Calculated properties

r2SCAN+U run on TiW2O6 [P-1, No. 2] finished: cell volume (36 atoms) = 408.2 Å³
r2SCAN+rVV10 run on Ca7Sb3N2 [I4/mmm] finished: cell volume V (Z = 2) = 586.8 Å³, volume per atom = 24.45 Å³
PET-OMAD-S (machine-learned potential) run on gallium orthoniobate (GaNbO4) [I-4, No. 82] finished: unit-cell volume = 300.0 Å³, number of formula units Z = 2
SOGGA run on Na2CdTe2 [P3m1, No. 156] finished: unit cell volume (5 atoms) = 146.9 Å³
HSE06 run on K5AgO2Te [P4/mmm] finished: unit cell volume (Z = 1) = 273.0 Å³
PBE run on MnFe3 [P-6m2, No. 187] finished: unit-cell volume = 41.34 Å³, number of formula units Z = 1
PET-OMat-S (machine-learned potential) run on V4W3Mn [P4/mmm, No. 123] finished: volume of the unit cell (8 atoms) = 112.3 Å³
MACE-MPA-0 (machine-learned potential) run on FeNi4 [Immm, No. 71] finished: unit cell volume = 111.1 Å³, number of atoms in the cell = 10
r2SCAN run on Ge2TeO6 [P-31m, No. 162] finished: unit cell volume (Z = 1) = 98.46 Å³, volume per atom = 10.94 Å³
PET-OMat-S (machine-learned potential) run on MgMnF4 [C2/c] finished: unit cell volume (Z = 4) = 288.1 Å³, volume per atom = 12.00 Å³
r2SCAN+D4 run on AcTeI [P2_1/c, No. 14] finished: unit cell volume = 514.6 Å³, number of formula units Z = 4, volume per atom = 42.88 Å³
PBEsol run on V3Cr3Ge2 [Pmm2] finished: unit cell volume (Z = 1) = 98.39 Å³
PBEsol run on Nb4AuAlC2 [P-6m2, No. 187] finished: cell volume V = 116.1 Å³, number of atoms in the cell = 8
r2SCAN+rVV10 run on Th3GeTe2 [Fddd] finished: unit cell volume (Z = 16) = 2913 Å³, volume per atom = 30.34 Å³
AM05 run on Sr3SnS [Pm-3m, No. 221] finished: cell volume = 176.2 Å³, number of atoms in the cell = 5, volume per atom = 35.25 Å³
r2SCAN+SOC run on ScInSe2 [R-3m, No. 166] finished: volume of the unit cell (hexagonal axes, Z = 3) = 305.9 Å³, volume per atom = 25.49 Å³